Calculated properties

Within PBEsol, fcc copper is found to have a unit cell volume of 45.35 Å³ and a number of atoms in the cell of 4.

Within PET-OMat-S (machine-learned potential), HfZr₂Co₉ (R3̄m, #166) is found to have a unit cell volume (hexagonal axes) of 470.1 Å³ and a number of formula units Z of 3.

Within rVV10, carbon bisulfide (CS₂) (Pbcn, #60) is found to have a unit cell volume (Z = 4) of 301.5 Å³.

Within PW91, carborundum (SiC) (P3m1, #156) is found to have a unit cell volume of 105.0 Å³ and a number of formula units Z of 5.